crystal	space group	case	method	result
Zn3Cu2Ag	P4/mmm	(1 1 0) face, 4.0 Å thick	PBEsol	WF 4.4 eV
Ag2HgSiSe2S2	C2	-	r2SCAN + SOC	SOC-induced valence-band spin splitting 44 meV; spin splitting ΔCB 0.00 meV; k-linear conduction-band spin-splitting coefficient 0.09 eV Å
NaSi	C2/c	-	r2SCAN + SOC	undoped Seebeck coefficient α at 900 K (scattering rate ∝ DOS) -441 μV/K
AgIn0.9Al0.1O2	R-3m	random alloy	r2SCAN	average In–O bond length 2.18 Å; average Al–O bond length 1.96 Å